Computed values

[DFT (PBE)] SrO [P63/mmc], B4-type starting model (remark: doubtful: it includes the strain energy of another functional's geometry): E − E_rocksalt = 50.19 meV/atom
[DFT-LDA] gamma-GeTe [Pnma] (remark: doubtful): E − E_rocksalt = -2.57 meV/atom